DFT results

Fe2IrZn (space group P4/mmm) | DFT (r2SCAN) | lightness in the CIE L*a*b* color space: 83 | CIELAB red-green coordinate a*: 1 | b*: 5 | C*_ab: 5
copper nickel oxide CuNiO2 (space group #47), uniaxial strain ε = -0.5% along [010] | DFT (r2SCAN) | maximum first-shell bond length around nickel: 1.880 Å | mean lateral strain ε_lat: 0.114 %
tetragonal TaNi3 | DFT (r2SCAN) | electron-phonon coupling strength: 0.16 | percentage of the electron-phonon coupling constant λ from the three lowest branches: 37 % | SC transition temperature (Tc): 0.00 K | anisotropic T_c: 0.00 K | γ (with electron-phonon mass enhancement): 4.0 mJ/(K² mol of formula units) | Fermi-level density of states g(E_F) summed over spin: 0.37 per eV per atom
SrCu2TiO4 (space group P-1) | hybrid DFT (HSE06) | calculated band gap E_g: 2.80 eV
Mo-Al compound Mo3Al8 (space group #12) | DFT (r2SCAN) | centroid of the phonon DOS: 274 1/cm | first-moment Debye temperature: 525 K | widest phononic band gap: 0 1/cm | zero-point vibrational energy (ZPVE): 50.9 meV atom⁻¹ | gravimetric heat capacity at constant volume (298 K): 0.467 J/g·K
Pb0.5Ir0.5O2 (space group #136), random mixed crystal | DFT (r2SCAN) | formation energy from the elements: -0.90 eV atom⁻¹
cubic HfB12 (100) on cubic MgS (100) | r2SCAN+rVV10 (remark: this method failed a lab check: work of separation) | ideal work of separation: 1.07 J/m^2
FeHC5O4 (space group C2/m) | DFT (r2SCAN) | Fe 3d PDOS at E_F (states/eV/Fe atom): 0.44 | H 1s PDOS at E_F (states/eV/H atom): 0.00 | C 2p PDOS at E_F (states/eV/C atom): 0.011 | O 2p PDOS at E_F (states/eV/O atom): 0.010
sodium promethium sulfide NaPmS2 (space group #166) | r2SCAN shifted to the HSE06 gap | ordinary index n_o at 589 nm (E ⊥ c): 2.40 | refractive index n in the crystallographic c direction at λ = 589 nm: 2.25
LaCu11Ga (space group C2/m) | DFT (r2SCAN) | V_zz at the La nucleus: -4.60 ×10²¹ V/m² | η of the EFG at La: 0.68 | magnitude of the La quadrupole coupling constant: 22.9 MHz | maximum lanthanum nuclear quadrupole resonance (NQR) frequency: 4.67 MHz | V_zz at the Ga nucleus: 4.72 ×10²¹ V/m² | η of the EFG at Ga: 0.65
La-Pt-Ga compound La3Pt4Ga4 (space group #71) | DFT (r2SCAN) | interband part of Im ε(ω) at a photon energy of 0.5 eV: 67 | interband part of Im ε(ω) at a photon energy of 0.75 eV: 42 | interband part of Im ε(ω) at a photon energy of 1 eV: 31 | interband part of Im ε(ω) at a photon energy of 1.25 eV: 25 | interband part of Im ε(ω) at a photon energy of 1.5 eV: 27 | interband part of Im ε(ω) at a photon energy of 2 eV: 15
Nb-Mn-Be-Al compound Nb8Mn12Be3Al (space group #10), (110)-oriented surface | DFT (r2SCAN) | vacuum work function: 4.31 eV
CaI2·2H2O (space group #12) | r2SCAN+rVV10 shifted to the HSE06 gap | direct absorption onset at α = 1 μm⁻¹: 5.27 eV | calculated onset energy in excess of the band gap E_g: 0.12 eV | direct absorption onset at α = 10 μm⁻¹: 5.53 eV | absorption coefficient at 589 nm from direct transitions: 0.00 per μm | ideal solar cell efficiency for a 0.5 μm thick absorber with direct absorption only: 0.0 %
nickel bismuth arsenide Ni2BiAs (space group #57) | DFT (r2SCAN) | N(E_F) with SOC: 0.62 per eV per atom
fluorite-type CaF2, migration of the Ti_Ca–v_Ca pair, neutral charge state | DFT (r2SCAN) | energy barrier for three-dimensional migration: 1.59 eV
lanthanum magnesium nickel oxide La2MgNiO6 (space group #148) | r2SCAN+U | effective longitudinal optical phonon frequency: 53 meV